Computed values

LiScTeSe (P3m1) by r2SCAN+rVV10 => average electron effective mass 1.10 m_0
amorphous La62Hf38 oxynitride with 10% N by r2SCAN+rVV10 (remark: a learned potential made the glass) => phonon heat capacity C$_v$(500 K) in the harmonic approximation 0.335 J/g·K, phonon heat capacity C$_v$(600 K) in the harmonic approximation 0.343 J/g·K